formula & space group & functional & result \\
\hline
Sr₂La₂Sb₃ & No. 199 & r2SCAN & conventional cell volume (28 atoms) 962.6 Å³; volume per atom 34.38 Å³ \\
Cu₂CdHfSe₂Te₂ & No. 42 & LDA & conventional cell volume 809.5 Å³; number of formula units Z 4 \\
La₅Pb₂O₁₂ & No. 12 & MACE-MPA-0 (machine-learned potential) & conventional cell volume (Z = 2) 634.5 Å³ \\
Ba₂HfO₄ & No. 139 & HSE06 & conventional cell volume (Z = 2) 233.3 Å³ \\